First-principles data

HSE06 run on Rb2PaU3O12 in R-3m finished: calculated minimum direct band gap = 1.82 eV
PBEsol run on Li3AgAu2At6 in P31m (remark: doubtful: the gap is so narrow that the bands may be inverted) finished: directional harmonic mean hole mass ⟨1/mh*⟩⁻¹ = 0.112 m_0